According to DFT-PBE, WTeMo2O12 [I4mm] has a unit cell volume (32 atoms) of 449.5 Å³. According to rVV10, BrCl3Hf2Se4 [P1, No. 1] has a unit cell volume of 260.8 Å³ and a number of formula units Z of 1.